At the r2SCAN+rVV10 level, the (110) surface of Mg2CdZnSe4 in I-42m (ending in Se over 2 Mg, from the bulk band edges) shows a surface ionization energy of 6.12 eV.
According to HSE, the (010) surface of wurtzite-derived zinc titanium nitride (outermost layer ZnTiN$_{2}$, subsurface ZnTiN$_{2}$, pattern: 2 of 2 that end so, from the bulk band edges) has a surface ionization energy of 5.27 eV.
At the HSE level, the (011) surface of Na$_{2}$CrO$_{4}$·4H$_{2}$O in P2$_{1}$/c (outermost layer H, subsurface H and Na$_{2}$O$_{3}$, from the bulk band edges) shows a surface ionization energy of 7.77 eV.
At the r²SCAN level, the (103) surface of CuAl$_{2}$Si$_{2}$As$_{5}$ in C2 shows a surface ionization energy of 4.97 eV.
According to HSE, the (001) surface of BaCu2Ge2O7 in Pnma (ending in 2 O over 2 Cu, from the bulk band edges) has a surface ionization energy of 7.02 eV.
According to HSE, the (001) surface of PbTi$_{3}$O$_{7}$ in P2$_{1}$/m (outermost layer O, subsurface O and Ti, from the bulk band edges) has a surface ionization energy of 5.76 eV.
According to r2SCAN+U, the (001) surface of CaCr$_{2}$(PO$_{4}$)$_{2}$ in P-1 (outermost layer half a layer of Cr, subsurface O, from the bulk band edges) has a surface ionization energy of 5.02 eV.
According to HSE, the (10-10) surface of 4H-germanium (outermost layer Ge, subsurface 2 Ge, from the bulk band edges) has a surface ionization energy of 4.70 eV. When Ge (Fd-3m) is measured, the surface ionisation energy is 4.81 eV (single crystal, cleaved surface, p-type sample, before annealing, photoelectric threshold).
At the HSE level, the (110) surface of Y$_{3}$ScO$_{6}$ in Cmc2$_{1}$ (outermost layer O, subsurface YO, from the bulk band edges) shows a surface ionization energy of 6.09 eV.
According to r2SCAN+rVV10, the (0001) surface of BTe in P63/mmc has a surface ionization energy of 4.84 eV.
According to GGA-PBEsol, the (100) surface of Cs2CaI4 in I4/mmm (6.0 Å film) has a surface ionization energy of 5.76 eV.
At the HSE level, the (110) surface of Al(OH)$_{2}$I·2H$_{2}$O in C2/c (outermost layer H, subsurface I, from the bulk band edges) shows a surface ionization energy of 7.66 eV.